Computed values

- tetragonal La2PdPt3Sn4 intermetallic (#115): r²SCAN interband contribution to ε2 at 0.5 eV 70, interband contribution to ε2 at 0.75 eV 36, interband contribution to ε2 at 1 eV 27, interband contribution to ε2 at 1.25 eV 19, interband contribution to ε2 at 1.5 eV 16, interband contribution to ε2 at 2 eV 15
- hexagonal Zr2RuGa3 intermetallic (#194): r²SCAN interband contribution to ε2 at 0.5 eV 43, interband contribution to ε2 at 0.75 eV 40, interband contribution to ε2 at 1 eV 37, interband contribution to ε2 at 1.25 eV 27, interband contribution to ε2 at 1.5 eV 25, interband contribution to ε2 at 2 eV 21
- cubic copper cobalt chromium sulfide (CuCoCr4S8) (#216): r²SCAN interband contribution to ε2 at 0.5 eV 23, interband contribution to ε2 at 0.75 eV 3.3, interband contribution to ε2 at 1 eV 7.8, interband contribution to ε2 at 1.25 eV 7.5, interband contribution to ε2 at 1.5 eV 5.6, interband contribution to ε2 at 2 eV 3.2
- La2RhCu (P21/m): r²SCAN interband contribution to ε2 at 0.5 eV 53, interband contribution to ε2 at 0.75 eV 31, interband contribution to ε2 at 1 eV 20, interband contribution to ε2 at 1.25 eV 19, interband contribution to ε2 at 1.5 eV 21, interband contribution to ε2 at 2 eV 18
- MnAl (Pnma): r²SCAN interband contribution to ε2 at 3 eV 15, interband contribution to ε2 at 5 eV 8.0
- rhombohedral Zr2Zn15Al2 intermetallic (#166): r²SCAN interband contribution to ε2 at 3 eV 33, interband contribution to ε2 at 5 eV 6.4
- trigonal calcium palladium silicide (Ca2Pd12Si7) (#147): r²SCAN interband contribution to ε2 at 3 eV 11, interband contribution to ε2 at 5 eV 6.8
- orthorhombic La3Au8Sn3 intermetallic (#71): r²SCAN interband contribution to ε2 at 3 eV 9.9, interband contribution to ε2 at 5 eV 6.4